DFT results

According to hybrid DFT (HSE06), TaW2VP4 (space group C2) has a computed E_g of 0.00 eV.

At the r2SCAN+rVV10 level, BaIn2Sb2 (barium indium antimonide) (space group R-3m) shows a V_zz(Ba) of 1.28 ×10²¹ V/m², a Ba-site field-gradient asymmetry parameter of 0.00, a modulus of the barium nuclear quadrupole coupling e²Qq/h of 7.32 MHz, a highest nuclear quadrupole resonance frequency of barium of 3.66 MHz, a V_zz(In) of -8.84 ×10²¹ V/m² and an In-site field-gradient asymmetry parameter of 0.00.

At the DFT (r2SCAN) level, BaRhIrO6 (barium rhodium iridium oxide) (space group P312) shows an E_form of -1.39 eV per atom.

According to DFT (r2SCAN), MoCr2Pt8 intermetallic (space group C2/m) has a shortest Cr–Pt distance of 2.67 Å, a closest Pt–Pt contact distance of 2.70 Å and a shortest Mo–Pt distance of 2.73 Å.

According to hybrid DFT (HSE06), Cs2MgGeTe4 (space group I-42m) has a computed E_g^dir of 1.94 eV, a computed energy gap including spin-orbit interaction of 1.34 eV and a computed minimum vertical band gap in the presence of SOC of 1.91 eV.

At the hybrid DFT (HSE06) level, C2H8CaN8O6 (space group C2/c) shows a computed E_g of 4.57 eV.

At the DFT (r2SCAN) level, spinel MgRh2O4 (space group Fd-3m) shows a 4d-projected electron count per Rh site in the occupied bands of 7.3, an occupied Rh 4d band centre relative to the VBM of -2.25 eV, a 2p-projected electron count per O site in the occupied bands of 5.0 and an occupied O 2p band centre relative to the VBM of -4.70 eV.

According to DFT (r2SCAN), 3R-CaGe2 (space group R-3m) has a V_zz(Ca) of -1.49 ×10²¹ V/m², a Ca-site field-gradient asymmetry parameter of 0.00, a modulus of the calcium nuclear quadrupole coupling e²Qq/h of 1.47 MHz, a highest nuclear quadrupole resonance frequency of calcium of 0.316 MHz, a V_zz(Ge) of -8.30 ×10²¹ V/m² and a Ge-site field-gradient asymmetry parameter of 0.00.

At the DFT (r2SCAN) level, Mn2Fe5 intermetallic (space group P-1) (remark: metallic, and in good metals electrons carry most of the heat) shows a Pugh's ratio B/G of 2.05, a speed of sound (longitudinal) of 5.20 km s⁻¹, a speed of sound (transverse waves) of 2.83 km s⁻¹, a Debye sound velocity v_D of 3.16 km s⁻¹, a Θ_D of 406 K and an amorphous limit of the lattice thermal conductivity of 1.1 W/(m K).

At the hybrid DFT (HSE06) level, LaCrF6 (lanthanum chromium fluoride) (space group R-3m) shows a computed E_g of 5.77 eV.

At the DFT (r2SCAN) level, BaMg2PtZn intermetallic (space group I4mm) shows a width of the hyperbolic region of 0.00 eV and an interband ε_2 averaged over 800–2500 nm of 47.

At the DFT (r2SCAN) level, Sc6Cu5Au intermetallic (space group Cmmm) shows a Fermi-level density of states g(E_F) in the presence of SOC of 0.64 per eV per atom.

At the DFT (r2SCAN) level, K3TlF4 (potassium thallium fluoride) (space group I4/mmm) shows a density-of-states mass of conduction electrons of 3.0 m_e, an effective density of states in the conduction band at room temperature of 1.3e+20 per cm³, an energy difference between the first and second conduction bands of 0.52 eV, a m_h* of 0.80 m_e, a valence band DOS mass of 1.9 m_e and a 300 K effective density of valence-band states N_V of 6.7e+19 per cm³.

According to DD-r2SCANH, Na2LiAlP2 (sodium lithium aluminum phosphide) (space group Ibam) has an energy by which the lowest direct gap exceeds the band gap with the DD-r2SCANH functional of 0.36 eV.

At the HSE06 + SOC level, SrMgBiF (space group P4/nmm) shows a Seebeck coefficient S of the undoped material at 600 K of -98 μV K⁻¹ and a Seebeck coefficient S of the undoped material at 900 K of -73 μV K⁻¹.

At the hybrid DFT (HSE06) level, Ca2Bi3 intermetallic (space group C2/m) shows a computed E_g of 0.00 eV.